Simulation summary

At the r2SCAN meta-GGA level, orthorhombic ZrVFe (space group Imma) (remark: metallic, and in good metals electrons carry most of the heat) shows a B/G of 1.87, a speed of longitudinal sound waves of 5.47 km s⁻¹, a transverse elastic wave velocity v$_{t}$ of 3.05 km s⁻¹, a mean sound velocity v$_{m}$ of 3.40 km s⁻¹, a θ$_{D}$ of 403 K and a κ$_{L}$,min of 1.0 W/(m K).